DFT results

The 121Sb Mössbauer parameters of Cs2HgSb4S8 [#2] was studied in r2SCAN+rVV10, where its mean isomer shift against InSb equals -3.83 mm/s.

Within r2SCAN+rVV10, the 121Sb Mössbauer parameters of Ca3Ga2Sb4 [#58] is found to have a mean isomer shift against InSb of 0.83 mm/s.

The 121Sb Mössbauer parameters of CaAg2Sb2 [#63] was studied in r2SCAN, where its mean isomer shift against InSb equals -0.82 mm/s.

The 121Sb Mössbauer spectrum of Y6Sb5S [C2/m] was studied in r2SCAN+rVV10, where its mean isomer shift against InSb equals 1.56 mm/s.

Within r2SCAN+rVV10, the 121Sb Mössbauer spectrum of SrSb3Se6 [P21/m] is found to have a mean isomer shift against InSb of -5.76 mm/s.

Within r2SCAN+rVV10, the 121Sb Mössbauer parameters of Ba2MgSb2 [#36] is found to have a mean isomer shift against InSb of 1.18 mm/s.

Within r2SCAN+rVV10, the 121Sb Mössbauer parameters of Ca3SmSb3 [#9] is found to have a mean isomer shift against InSb of 1.44 mm/s.

Within r2SCAN+rVV10, the 121Sb Mössbauer spectrum of Y4Sb3S [Cmmm] is found to have a mean isomer shift against InSb of 1.59 mm/s.